Computed values

Compound	Space group	Theory	Calculated density [g/cc]	Cohesive energy E_c [eV per atom]	DOS at E_F [per eV per atom]
orthorhombic Ag4TiTe4	Ama2, No. 40	r2SCAN+rVV10	7.32	3.32	0.141